DFT results

## tetragonal Li4RhIrGa2 (P-4m2, No. 115)
r2SCAN meta-GGA results
unit cell volume (Z = 1): 104.7 Å³
volume per atom: 13.09 Å³

## monoclinic K3Cu8S6 (C2/m, No. 12)
r2SCAN meta-GGA results
unit cell volume (Z = 2): 622.5 Å³
volume per atom: 18.31 Å³

## tetragonal La4Ni6Rh2SiGe7 (I-42m, No. 121)
r2SCAN meta-GGA results
unit cell volume (40 atoms): 691.0 Å³

## trigonal lanthanum yttrium oxide (P3m1, No. 156)
SevenNet-0 (machine-learned potential) results
unit cell volume (5 atoms): 76.48 Å³

## LaPbO2Cl (P21/m)
SevenNet-0+D3(BJ) (machine-learned potential) results
unit cell volume (10 atoms): 221.5 Å³

## monoclinic Cd2Si2SbAs3 (C2, No. 5)
SevenNet-l3i5 (machine-learned potential) results
unit cell volume: 421.2 Å³
number of formula units Z: 2

## hexagonal barium zirconate (P63/mmc, No. 194)
PET-OMat-S (machine-learned potential) results
unit cell volume (30 atoms): 473.9 Å³
volume per atom: 15.80 Å³

## Ag2InSbO6 (Cccm)
r²SCAN+rVV10 results
unit cell volume (40 atoms): 512.4 Å³

## orthorhombic SrNiAgSi2 (F222, No. 22)
DFT (PBEsol) results
unit cell volume (Z = 4): 354.7 Å³

## monoclinic Li2CaY3S6 (C2/m, No. 12)
r²SCAN+SOC results
unit cell volume (Z = 2): 504.7 Å³

## Sn2ZrTiO4S2 (I4mm)
MACE-MPA-0 (machine-learned potential) results
unit cell volume: 349.3 Å³
number of formula units Z: 2
volume per atom: 17.46 Å³

## orthorhombic Co3Ga2Ge (Cmmm, No. 65)
HSE06 hybrid DFT results
unit cell volume (Z = 2): 141.9 Å³

## orthorhombic TaV5CrGa (Pmm2, No. 25)
HSE06 hybrid DFT results
unit cell volume (Z = 1): 108.6 Å³

## rhombohedral CsNaTl2Cl6 (R3, No. 146)
r²SCAN+rVV10 results
unit cell volume (hexagonal axes): 864.3 Å³
number of formula units Z: 3

## tetragonal Mg2Sc2Pd (I4/mmm, No. 139)
OFR2 results
unit cell volume (10 atoms): 207.4 Å³

## orthorhombic CsScVF6 (Imma, No. 74)
r²SCAN+U results
unit cell volume: 619.2 Å³
number of formula units Z: 4
volume per atom: 17.20 Å³